Simulation summary

Formula & Space group & Theory & Result \\
\hline
Bi$_4$ZnO$_9$ & P2/c & r2SCAN meta-GGA & unit cell volume 403.8 Å³; number of formula units Z 2; volume per atom 14.42 Å³ \\
ErMoO$_4$ & I4$_1$/amd & MACE-MPA-0 (machine-learned potential) & unit cell volume (Z = 4) 351.5 Å³ \\
Mn$_3$CoIn$_4$ & P4/mmm & DFT (PBEsol) & unit cell volume 127.7 Å³; number of formula units Z 1 \\
Cs$_2$PdAuO$_4$ & Amm2 & r²SCAN+D3(BJ) & unit cell volume (16 atoms) 379.5 Å³ \\
BaZnS$_2$ & Pnma & r²SCAN+rVV10 & unit cell volume (Z = 4) 390.9 Å³ \\
BaPb$_3$Se$_4$ & Pm$\bar{3}$m & DFT (PBE) & conventional cell volume (8 atoms) 254.9 Å³ \\
Co5Pd & P4/mmm & SevenNet-l3i5 (machine-learned potential) & conventional cell volume (6 atoms) 71.19 Å³; volume per atom 11.87 Å³ \\
Ag2PuF6 & Immm & r2SCAN meta-GGA & cell volume 270.0 Å³; number of atoms in the cell 18 \\